First-principles data

Formula, Space group, Theory, Result
C6H10, P-1, r²SCAN+rVV10 shifted to the HSE06 gap, principal refractive index at 589 nm (axis nearly normal to the ab plane) 1.60; refractive index at 589 nm in a direction 49° from the b axis 1.64; index of refraction at 589 nm along a principal axis tilted 20° from a 1.79
MoFe3Co, Cm, MACE-MPA-0 (machine-learned potential), isotropic shear modulus μ (Hill approximation) 66.60 GPa; modulus of elasticity (Hill average) 179.6 GPa; Poisson's ratio ν_H in the Hill approximation 0.348; polycrystalline longitudinal elastic wave velocity v_l 5.737 km/s; S-wave velocity of the polycrystalline material 2.768 km/s; elastic Debye temperature θ_D 401.1 K